Crystal, Space group, System, Method, Remark, Result
Sr4Nb2O9, P1, -, r2SCAN shifted to the HSE06 gap, -, direct-transition absorption onset at α = 1 × 10⁴ cm⁻¹ 4.98 eV; calculated blueshift of the absorption onset from the bandgap 0.38 eV; direct-transition absorption onset at α = 10 × 10⁴ cm⁻¹ 5.50 eV; α at 589 nm (direct transitions only) 0.00 per μm; ideal PCE at 0.5 μm absorber thickness (direct transitions only) 0.0 %
Sc2NiAl8, P4/mmm, -, GGA-PBEsol, -, bulk modulus 99 GPa
amorphous ZrO2, -, "Gd on Zr's site, mean over sites", HSE, this method failed its lab check; a learned potential made the glass, ε(0/-) − Ev 1.03 eV; Ec − ε(0/-) 4.18 eV
Ta6Nb2Au, C2/m, -, r²SCAN, -, C46 -8.6 GPa